DFT results

Sc3Ru2RhSn3 (No. 189)
functional: r2SCAN
wavelength of the dip in R(λ): 740 nm
R_min at the reflectivity dip: 39 %